compound, space group, theory, result
BaPdZn3, Cmcm, DFT-r2SCAN, real part of the dielectric constant at a wavelength of 633 nm -8.3; imaginary part of the dielectric function at 633 nm 18
NbO2F, Ima2, DFT-r2SCAN, ⟨V_Bader⟩(Nb) 9.2 Å^3; ⟨V_Bader⟩(O) 16.3 Å^3; ⟨V_Bader⟩(F) 15.2 Å^3